Computed values

Ga2Co4Mn2C (space group No. 139) by r2SCAN + spin-orbit coupling => orbital moments (spins along c, Co) 0.020 μB, orbital moments (spins along c, C) -0.002 μB, orbital moments (spins along a, Co) 0.038 μB, orbital moments (spins along a, C) 0.000 μB
a-N57.14Si42.86, interstitial hydrogen, mean over sites by HSE06 (remark: this method failed its lab check in oxides; a learned potential made the glass; only 2 of 12 sites gave a value) => effective correlation energy U (charge 0) -1.37 eV
t-lithium iron(III) oxide (space group No. 33) by HSE06 => computed band gap 4.64 eV
Ga3Pt4ZrCa2 (space group No. 115) by r²SCAN => elastic constant (C11) 134 GPa, elastic constant (C12) 103 GPa, elastic constant (C13) 102 GPa, elastic constant (C33) 196 GPa, elastic constant (C44) 39.6 GPa, elastic constant (C66) 53.9 GPa